Simulation summary

- orthorhombic In3Nb12Ta [Pmmm]: r²SCAN Ta-site Vzz -1.34 ×10²¹ V/m², electric field gradient asymmetry η at the tantalum nucleus 0.25, magnitude of CQ(Ta) 103 MHz, Ta NQR frequency ν_NQR (highest line) 21.9 MHz
- monoclinic As2O9Sr2Ti [Cc]: r²SCAN Ti-site Vzz -7.80 ×10²¹ V/m², electric field gradient asymmetry η at the titanium nucleus 0.07, magnitude of CQ(Ti) 46.6 MHz, Ti NQR frequency ν_NQR (highest line) 9.97 MHz
- hexagonal FeGa3Ge2Sc3 [P-62m]: r²SCAN Ga-site Vzz -9.34 ×10²¹ V/m², electric field gradient asymmetry η at the gallium nucleus 0.17, magnitude of CQ(Ga) 38.6 MHz, Ga NQR frequency ν_NQR (highest line) 19.4 MHz, Ge-site Vzz -7.49 ×10²¹ V/m², electric field gradient asymmetry η at the germanium nucleus 0.00
- orthorhombic MoNbTaTi [Imm2]: r²SCAN Ti-site Vzz -0.87 ×10²¹ V/m², electric field gradient asymmetry η at the titanium nucleus 0.16, magnitude of CQ(Ti) 5.19 MHz, Ti NQR frequency ν_NQR (highest line) 1.11 MHz, Ta-site Vzz -10.5 ×10²¹ V/m², electric field gradient asymmetry η at the tantalum nucleus 0.40
- orthorhombic SbV [Pnma]: r²SCAN V-site Vzz -2.28 ×10²¹ V/m², electric field gradient asymmetry η at the vanadium nucleus 0.62, magnitude of CQ(V) 2.86 MHz, V NQR frequency ν_NQR (highest line) 0.588 MHz, Sb-site Vzz -15.9 ×10²¹ V/m², electric field gradient asymmetry η at the antimony nucleus 0.90
- orthorhombic CsCuHfSTe2 [Cmcm]: r2SCAN+rVV10 Cs-site Vzz 9.45 ×10²¹ V/m², electric field gradient asymmetry η at the cesium nucleus 0.07, magnitude of CQ(Cs) 0.784 MHz, Cs NQR frequency ν_NQR (highest line) 0.168 MHz, Cu-site Vzz 3.12 ×10²¹ V/m², electric field gradient asymmetry η at the copper nucleus 0.70
- Fe5Si [P-3m1]: r²SCAN Si-site Vzz 0.07 ×10²¹ V/m², electric field gradient asymmetry η at the silicon nucleus 0.00
- orthorhombic Au4MgPd3 [C222]: r²SCAN Mg-site Vzz -0.40 ×10²¹ V/m², electric field gradient asymmetry η at the magnesium nucleus 0.90, magnitude of CQ(Mg) 1.92 MHz, Mg NQR frequency ν_NQR (highest line) 0.517 MHz
- ScHf2TiP4 [P2/m]: r²SCAN Sc-site Vzz -0.26 ×10²¹ V/m², electric field gradient asymmetry η at the scandium nucleus 0.63, magnitude of CQ(Sc) 1.39 MHz, Sc NQR frequency ν_NQR (highest line) 0.285 MHz, Ti-site Vzz -0.81 ×10²¹ V/m², electric field gradient asymmetry η at the titanium nucleus 0.01
- tetragonal AgBi4Pd15 [P4/mmm]: r²SCAN Ag-site Vzz 1.97 ×10²¹ V/m², electric field gradient asymmetry η at the silver nucleus 0.00
- rhombohedral AsKNiO4 [R-3]: r2SCAN+U K-site Vzz -1.85 ×10²¹ V/m², electric field gradient asymmetry η at the potassium nucleus 0.00, magnitude of CQ(K) 2.70 MHz, K NQR frequency ν_NQR (highest line) 1.35 MHz, Ni-site Vzz -0.069 ×10²¹ V/m², electric field gradient asymmetry η at the nickel nucleus 0.06
- LaPt4Al [Cmmm]: r²SCAN La-site Vzz 15.5 ×10²¹ V/m², magnitude of CQ(La) 77.4 MHz, La NQR frequency ν_NQR (highest line) 16.6 MHz, Al-site Vzz 2.67 ×10²¹ V/m², electric field gradient asymmetry η at the aluminum nucleus 0.66
- monoclinic AsIrLa4Se2 [P2/m]: r2SCAN+rVV10 As-site Vzz -3.89 ×10²¹ V/m², electric field gradient asymmetry η at the arsenic nucleus 0.66, magnitude of CQ(As) 29.2 MHz, As NQR frequency ν_NQR (highest line) 15.6 MHz
- tetragonal FeMn2NSn [P4/mmm]: r²SCAN Mn-site Vzz -5.82 ×10²¹ V/m², electric field gradient asymmetry η at the manganese nucleus 0.54, magnitude of CQ(Mn) 46.4 MHz, Mn NQR frequency ν_NQR (highest line) 13.2 MHz, Fe-site Vzz 4.81 ×10²¹ V/m², electric field gradient asymmetry η at the iron nucleus 0.05
- monoclinic C8H6O5Pb [P2_1/c]: r2SCAN+rVV10 Pb-site Vzz -13.8 ×10²¹ V/m², electric field gradient asymmetry η at the lead nucleus 0.29
- hexagonal PtSb2Y6 [P-62m]: r2SCAN+rVV10 Sb-site Vzz -2.79 ×10²¹ V/m², electric field gradient asymmetry η at the antimony nucleus 0.00, magnitude of CQ(Sb) 36.6 MHz, Sb NQR frequency ν_NQR (highest line) 11.0 MHz
- Nb2VRu [P4/mmm]: r²SCAN Nb-site Vzz 2.05 ×10²¹ V/m², electric field gradient asymmetry η at the niobium nucleus 0.33, magnitude of CQ(Nb) 15.8 MHz, Nb NQR frequency ν_NQR (highest line) 2.61 MHz, V-site Vzz -2.12 ×10²¹ V/m², electric field gradient asymmetry η at the vanadium nucleus 0.00
- tetragonal AlGa2LaPd [I-4m2]: r²SCAN Al-site Vzz -1.09 ×10²¹ V/m², electric field gradient asymmetry η at the aluminum nucleus 0.00, magnitude of CQ(Al) 3.86 MHz, Al NQR frequency ν_NQR (highest line) 1.16 MHz
- TbPdGa [Pnma]: r²SCAN Pd-site Vzz 11.5 ×10²¹ V/m², electric field gradient asymmetry η at the palladium nucleus 0.25, magnitude of CQ(Pd) 184 MHz, Pd NQR frequency ν_NQR (highest line) 54.5 MHz, Ga-site Vzz 6.72 ×10²¹ V/m², electric field gradient asymmetry η at the gallium nucleus 0.15
- orthorhombic RuSbTe [Pmn2_1]: r²SCAN Ru-site Vzz 7.74 ×10²¹ V/m², electric field gradient asymmetry η at the ruthenium nucleus 0.62, magnitude of CQ(Ru) 86.1 MHz, Ru NQR frequency ν_NQR (highest line) 24.3 MHz, Sb-site Vzz -29.0 ×10²¹ V/m², electric field gradient asymmetry η at the antimony nucleus 0.77
- monoclinic AsAuCsS3 [C2/m]: r2SCAN+rVV10 Cs-site Vzz 3.75 ×10²¹ V/m², electric field gradient asymmetry η at the cesium nucleus 0.69, magnitude of CQ(Cs) 0.311 MHz, Cs NQR frequency ν_NQR (highest line) 0.063 MHz, As-site Vzz -5.23 ×10²¹ V/m²
- hexagonal CuGe3Ni5 [P6_3/mcm]: r²SCAN Cu-site Vzz -1.77 ×10²¹ V/m², electric field gradient asymmetry η at the copper nucleus 0.00, magnitude of CQ(Cu) 9.40 MHz, Cu NQR frequency ν_NQR (highest line) 4.70 MHz, Ge-site Vzz 7.87 ×10²¹ V/m², electric field gradient asymmetry η at the germanium nucleus 0.16
- CaLaInSn [Pmmm]: r²SCAN Sn-site Vzz -17.0 ×10²¹ V/m², electric field gradient asymmetry η at the tin nucleus 0.63
- Ca5Al2Sn5 [C2/m]: r²SCAN Al-site Vzz 2.30 ×10²¹ V/m², electric field gradient asymmetry η at the aluminum nucleus 0.48, magnitude of CQ(Al) 8.16 MHz, Al NQR frequency ν_NQR (highest line) 2.35 MHz
- cubic Ca3Cl3P: r2SCAN+rVV10 Ca-site Vzz -5.06 ×10²¹ V/m², electric field gradient asymmetry η at the calcium nucleus 0.00, magnitude of CQ(Ca) 5.00 MHz, Ca NQR frequency ν_NQR (highest line) 1.07 MHz, P-site Vzz 0.00 ×10²¹ V/m², Cl-site Vzz -4.82 ×10²¹ V/m²
- CH5N3 [P212121]: r2SCAN+rVV10 C-site Vzz -3.93 ×10²¹ V/m², electric field gradient asymmetry η at the carbon nucleus 0.12
- rhombohedral AgLaSSe [R-3m]: r2SCAN+rVV10 Se-site Vzz -1.02 ×10²¹ V/m², electric field gradient asymmetry η at the selenium nucleus 0.00, S-site Vzz 0.24 ×10²¹ V/m², electric field gradient asymmetry η at the sulfur nucleus 0.00, magnitude of CQ(S) 0.408 MHz, S NQR frequency ν_NQR (highest line) 0.204 MHz
- tetragonal Al5Co4Mn [P4/mmm]: r²SCAN Mn-site Vzz 2.60 ×10²¹ V/m², electric field gradient asymmetry η at the manganese nucleus 0.00, magnitude of CQ(Mn) 20.7 MHz, Mn NQR frequency ν_NQR (highest line) 6.22 MHz
- monoclinic GaIr4Y4 [C2/m]: r²SCAN Ga-site Vzz 13.8 ×10²¹ V/m², electric field gradient asymmetry η at the gallium nucleus 0.43, magnitude of CQ(Ga) 57.2 MHz, Ga NQR frequency ν_NQR (highest line) 29.5 MHz
- monoclinic MgPd3Pt6 [P2_1/m]: r²SCAN Mg-site Vzz -0.51 ×10²¹ V/m², electric field gradient asymmetry η at the magnesium nucleus 0.41, magnitude of CQ(Mg) 2.44 MHz, Mg NQR frequency ν_NQR (highest line) 0.710 MHz
- tetragonal Nb5VW4 [P4/mmm]: r²SCAN V-site Vzz 0.27 ×10²¹ V/m², electric field gradient asymmetry η at the vanadium nucleus 0.00, magnitude of CQ(V) 0.343 MHz, V NQR frequency ν_NQR (highest line) 0.073 MHz
- inverse perovskite GeOSr3 [Pnma]: r2SCAN+rVV10 Ge-site Vzz -2.57 ×10²¹ V/m², electric field gradient asymmetry η at the germanium nucleus 1, magnitude of CQ(Ge) 12.2 MHz, Ge NQR frequency ν_NQR (highest line) 1.86 MHz, O-site Vzz 0.169 ×10²¹ V/m², electric field gradient asymmetry η at the oxygen nucleus 0.34